Calculated properties

At the DFT (r2SCAN) level, ZnAl2O4 spinel (Fd-3m) shows a Fröhlich electron–LO-phonon coupling constant α for the conduction band of 1.45, an electron Fröhlich polaron binding energy E_pol of 138.1 meV, a m_p* (large electron polaron) of 0.492 mₑ, a hole Fröhlich coupling constant α of 3.55, a large-polaron binding energy E_p (holes) of 348.2 meV and a hole large-polaron effective mass of 5.418 mₑ. At the DFT (r2SCAN) level, MgBeSe2 (I-42d, tetragonal) shows a Fröhlich electron–LO-phonon coupling constant α for the conduction band of 0.72, an electron Fröhlich polaron binding energy E_pol of 37.4 meV, a hole Fröhlich coupling constant α of 1.11, a large-polaron binding energy E_p (holes) of 57.8 meV, a mean longitudinal optical phonon energy ħω_LO of 51 meV and a high-frequency relative permittivity used in polaron modelling of 4.94. At the r2SCAN+rVV10 level, Zn3PoBr4 (Cm, monoclinic) shows a Fröhlich electron–LO-phonon coupling constant α for the conduction band of 1.26, an electron Fröhlich polaron binding energy E_pol of 24.5 meV, a hole Fröhlich coupling constant α of 2.18, a large-polaron binding energy E_p (holes) of 44.9 meV, a mean longitudinal optical phonon energy ħω_LO of 19 meV and a static dielectric constant used in the polaron calculation of 7.9. According to DFT (r2SCAN), Li8PbO6 (octalithium plumbate) (R-3, rhombohedral) has a Fröhlich electron–LO-phonon coupling constant α for the conduction band of 2.56, an electron Fröhlich polaron binding energy E_pol of 189.5 meV, a hole Fröhlich coupling constant α of 5.76, a high-frequency relative permittivity used in polaron modelling of 3.40, a static dielectric constant used in the polaron calculation of 12.0 and a mean longitudinal optical phonon energy ħω_LO of 72 meV. At the DFT (PBEsol) level, Na2PbMgO4 (P2/m) shows a Fröhlich electron–LO-phonon coupling constant α for the conduction band of 1.32, an electron Fröhlich polaron binding energy E_pol of 80.1 meV, a high-frequency relative permittivity used in polaron modelling of 4.08, a static dielectric constant used in the polaron calculation of 11.5 and a mean longitudinal optical phonon energy ħω_LO of 60 meV. At the DFT (r2SCAN) level, Na4CdO3 (Imm2, orthorhombic) shows a Fröhlich electron–LO-phonon coupling constant α for the conduction band of 2.16, an electron Fröhlich polaron binding energy E_pol of 88.3 meV, a hole Fröhlich coupling constant α of 10.28, a mean longitudinal optical phonon energy ħω_LO of 40 meV, a high-frequency relative permittivity used in polaron modelling of 3.36 and a static dielectric constant used in the polaron calculation of 10.3. At the DFT (r2SCAN) level, RbLiO (Pnma) shows a Fröhlich electron–LO-phonon coupling constant α for the conduction band of 3.22, an electron Fröhlich polaron binding energy E_pol of 123.3 meV, a high-frequency relative permittivity used in polaron modelling of 2.95, a static dielectric constant used in the polaron calculation of 10.6 and a mean longitudinal optical phonon energy ħω_LO of 37 meV. According to DFT (r2SCAN), Mg3TeO6 (R3) has a Fröhlich electron–LO-phonon coupling constant α for the conduction band of 1.79, an electron Fröhlich polaron binding energy E_pol of 147.6 meV, a mean longitudinal optical phonon energy ħω_LO of 80 meV, a high-frequency relative permittivity used in polaron modelling of 3.23 and a static dielectric constant used in the polaron calculation of 9.0. At the DFT (r2SCAN) level, HfS2 (hafnium(IV) sulfide) (I4_1/amd, tetragonal) shows a Fröhlich electron–LO-phonon coupling constant α for the conduction band of 1.00, an electron Fröhlich polaron binding energy E_pol of 37.2 meV, a hole Fröhlich coupling constant α of 1.71, a large-polaron binding energy E_p (holes) of 64.6 meV, a mean longitudinal optical phonon energy ħω_LO of 37 meV and a high-frequency relative permittivity used in polaron modelling of 8.25. According to DFT (r2SCAN), ZnCrO4 (zinc chromate(VI)) (Cmcm, orthorhombic) has a Fröhlich electron–LO-phonon coupling constant α for the conduction band of 3.33, an electron Fröhlich polaron binding energy E_pol of 181.5 meV, a hole Fröhlich coupling constant α of 2.58 and a large-polaron binding energy E_p (holes) of 137.9 meV. According to r2SCAN+rVV10, SrY2Te4 (P2/m, monoclinic) has a Fröhlich electron–LO-phonon coupling constant α for the conduction band of 1.24, an electron Fröhlich polaron binding energy E_pol of 27.8 meV, a hole Fröhlich coupling constant α of 1.25, a large-polaron binding energy E_p (holes) of 27.6 meV, a mean longitudinal optical phonon energy ħω_LO of 22 meV and a static dielectric constant used in the polaron calculation of 13.5. At the r2SCAN+rVV10 level, ZnGeI2F2 (C2, monoclinic) shows a Fröhlich electron–LO-phonon coupling constant α for the conduction band of 4.49, an electron Fröhlich polaron binding energy E_pol of 99.5 meV, a hole Fröhlich coupling constant α of 5.37, a large-polaron binding energy E_p (holes) of 119.3 meV, a mean longitudinal optical phonon energy ħω_LO of 20 meV and a static dielectric constant used in the polaron calculation of 13.8. At the DFT (r2SCAN) level, Bi2InO4Br (P4/mmm, tetragonal) shows a Fröhlich electron–LO-phonon coupling constant α for the conduction band of 1.33, an electron Fröhlich polaron binding energy E_pol of 57.7 meV, a hole Fröhlich coupling constant α of 2.53, a large-polaron binding energy E_p (holes) of 114.4 meV, a mean longitudinal optical phonon energy ħω_LO of 43 meV and a high-frequency relative permittivity used in polaron modelling of 5.43. According to DFT (r2SCAN), Ba2CaP2 (Ibam) has a Fröhlich electron–LO-phonon coupling constant α for the conduction band of 1.54, an electron Fröhlich polaron binding energy E_pol of 35.3 meV, a hole Fröhlich coupling constant α of 1.72, a large-polaron binding energy E_p (holes) of 39.5 meV, a high-frequency relative permittivity used in polaron modelling of 7.06 and a static dielectric constant used in the polaron calculation of 29.7. At the DFT (r2SCAN) level, Ba2ZnP2 (Ibam, orthorhombic) shows a Fröhlich electron–LO-phonon coupling constant α for the conduction band of 1.13, an electron Fröhlich polaron binding energy E_pol of 33.8 meV, a hole Fröhlich coupling constant α of 1.55, a large-polaron binding energy E_p (holes) of 46.3 meV, a mean longitudinal optical phonon energy ħω_LO of 30 meV and a high-frequency relative permittivity used in polaron modelling of 8.38. At the DFT (r2SCAN) level, CsCl-type thallium monobromide (Pm-3m, cubic) shows a Fröhlich electron–LO-phonon coupling constant α for the conduction band of 2.48, an electron Fröhlich polaron binding energy E_pol of 34.6 meV, a m_p* (large electron polaron) of 0.362 mₑ, a hole Fröhlich coupling constant α of 3.40, a large-polaron binding energy E_p (holes) of 48.1 meV and a hole large-polaron effective mass of 0.878 mₑ.